{"compound": "TlBiS2", "space_group": "R-3m", "method": "r2SCAN+D4", "cell volume V (hexagonal axes) [Å³]": 325.8, "number of formula units Z": 3, "volume per atom [Å³]": 27.15}
{"compound": "triclinic Ta2Cs3As4O12Cl", "space_group": "P-1, #2", "method": "r²SCAN", "cell volume V [Å³]": 880.0, "number of atoms in the cell": 44}